Calculated properties

Crystal, Symmetry, Case, Functional, Remark, ΔE_sub [eV]
cubic Ti₃Sn, Pm-3m, "Sc substituting for Ti, 1-in-24 replacement", DFT-LDA, doubtful: it includes the strain energy of another functional's geometry, -0.10
tetragonal KLi₂SbSe₄, I-42m, "Bi substituting for Se, 1-in-16 replacement", hybrid DFT (HSE06), doubtful: it includes the strain energy of another functional's geometry, 2.00
trigonal Zr₂Pt₃Se₁₀, P-3m1, "Sb substituting for Se (site 4 of 5), 1-in-30 replacement", rVV10, -, 2.01
cubic Sr₂HfAlO₆, Fm-3m, "Zr substituting for Sr, 1-in-8 replacement", MS-B86bl, doubtful: it includes the strain energy of another functional's geometry, -3.48
3R beta-CuCNS, -, "Ti substituting for Cu, 1-in-16 replacement", DFT (r2SCAN), -, 0.38
triclinic Hf₂VTe₆, P-1, "In substituting for vanadium, 1-in-4 replacement", PET-OMat-S (machine-learned potential), doubtful: it includes the strain energy of another functional's geometry, 0.70
orthorhombic Cu₃NbS₂Te₂, Cmm2, "Bi substituting for Te, 1-in-8 replacement", hybrid DFT (HSE06), doubtful: it includes the strain energy of another functional's geometry, 2.16
CuAl2-type AgIn₂, -, "Ni substituting for Ag, 1-in-8 replacement", DFT (r2SCAN), -, -0.14
antiferrodistortive SrTiO₃, -, "F substituting for O (6-fold site), 1-in-24 replacement", SevenNet-0 (machine-learned potential), -, -0.60
monoclinic BaSb₃, C2/m, "Sn substituting for Sb (3-fold site), 1-in-24 replacement", hybrid DFT (HSE06), -, 0.11
Cd2Zn5Te7, P1, "Hg substituting for Zn (site 2 of 5), 1 in 10", DFT (r2SCAN), -, 0.78
Cs2PbCrCl6, I4/m, "Au substituting for Pb, 1 in 4", hybrid DFT (HSE06), doubtful: it includes the strain energy of another functional's geometry, 1.84
triclinic In₅AlP₄Sb₂, P1, "Sn substituting for In (site 1 of 5), 1-in-20 replacement", DFT (PBEsol), doubtful, 0.48
tetragonal Y₂Co₂Zn, P4/mbm, "Ga substituting for Zn, 1-in-6 replacement", DFT (r2SCAN), "doubtful: the cells may be in different spin or electronic states, so their differences needn't come from the stated change", -2.29
hexagonal V₄InC₂Sb, P-6m2, "Zn substituting for In, 1-in-4 replacement", DFT (PBEsol), -, 0.14
tetragonal In₇P₅As₂, I-4m2, "Ge substituting for In (site 2 of 4), 1-in-14 replacement", DFT (PBEsol), doubtful, 0.89
β-Mn-type Mo₃Al₂C, -, "Cu substituting for Mo, 1-in-12 replacement", DFT (PBEsol), -, 0.87
YAlGe, I4/mmm, "Ga substituting for Al, 1 in 10", DFT (PBEsol), -, 0.09
trigonal SrPt₂B, P3₂12, "Al substituting for B, 1-in-9 replacement", r²SCAN+SOC, doubtful: it includes the strain energy of another functional's geometry, -0.54
cubic ZrIr₂Zn, Fm-3m, "Pd substituting for Ir, 1-in-16 replacement", r²SCAN+SOC, -, 0.16
trigonal CaMgZn₂Al₂, P-3m1, "Ag substituting for Zn, 1-in-12 replacement", DFT (PBEsol), -, -0.15
monoclinic Cd₂Zn₃SSe₄, C2, "Mg substituting for Zn (next to 1 S and 3 Se), 1-in-9 replacement", DFT (r2SCAN), -, -1.25
trigonal Zr₅Te₆, P-3m1, "Hf substituting for Zr (site 4 of 4), 1-in-15 replacement", PET-OMat-S (machine-learned potential), -, 0.45
hexagonal Cu₁₀Sn₃, P6₃/m, "Au substituting for Cu (site 1 of 4), 1-in-20 replacement", DFT (PBEsol), -, -0.14